First-principles data

When NaNbMo2Se3 (space group #11) is calculated with r2SCAN, the ρ_calc is 5.88 g/cm³, the energy relative to competing phases is 94 meV/atom, the E_coh is 4.53 eV per atom and the density of states at the Fermi energy is 0.33 per eV per atom. We ran GFN1-xTB (tight binding) on zinc blende SiGe (-0.5% biaxial strain parallel to (001)) and found that its CBM effective mass is 0.30 m₀. We ran r2SCAN on NiRuAl2 (space group #225) and found that its ρ_calc is 7.11 g/cm³, its E_coh is 5.27 eV per atom and its density of states at the Fermi energy is 0.40 per eV per atom. We ran HSE06 on NiFeO(AsO4) (space group #2) and found that its formation energy from the elements is -1.51 eV per atom. We ran LDA on ScYAlN3 (space group #156) (remark: doubtful: the gap is so narrow that the bands may be inverted) and found that its directionally averaged hole effective mass (harmonic mean) is 0.421 m₀. When HfZrCN (space group #12) (superlattice with a 1 + 1 repeat) is calculated with r2SCAN, the formation energy from the elements is -1.57 eV per atom. When MgNi3H (space group #221) is calculated with r2SCAN, the ρ_calc is 6.88 g/cm³, the energy relative to competing phases is 47 meV/atom, the E_coh is 3.71 eV per atom and the density of states at the Fermi energy is 0.56 per eV per atom. When BiMn2O2(PO4) (space group Cmc21) is calculated with r²SCAN+U, the volume per atom is 13.2 Å3/atom. When AgCuAl2 (space group Fm-3m) is calculated with PBE, the volume per atom is 15.4 Å3/atom. When Cs2NaMnBr6 (space group I4/mmm) is calculated with r²SCAN+U+rVV10, the magnetic moment is 0.40 μ_B/atom. When Zr3Ge3N8 (space group #146) (+1% biaxial strain parallel to (0001)) is calculated with HSE06@PBE, the calculated band gap is 3.23 eV. We ran r²SCAN+rVV10 on Mg(ClO2)2 (space group #11) and found that its formation energy from the elements is -0.73 eV per atom. When antiperovskite La3AlN is calculated with r2SCAN, the shear modulus of elasticity is 45 GPa and the elastic modulus is 112 GPa. We ran r2SCAN on Mg3TeO6 (space group #148) and found that its magnetic moment is 0.00 μ_B/atom. When PdRh (space group #123) is calculated with revPBE, the DOS within ~0.4 eV of EF is 1.660 states/eV per atom. We ran PBEsol on B3 BeSe (under uniaxial strain of -0.75% in the [111] direction) and found that its volume per atom is 16.8 Å3/atom.